Calculated properties

AlGa₄Ir (I4/mcm), -2.4% biaxial strain in the (001) plane; GGA-PBEsol; mean density of states in a window of roughly ±0.4 eV centred on EF 0.373 states/eV per atom; ΔE vs. the undeformed cell 9.782 meV/atom; average in-plane stress (σxx + σyy)/2 (tensile > 0) -4.351 GPa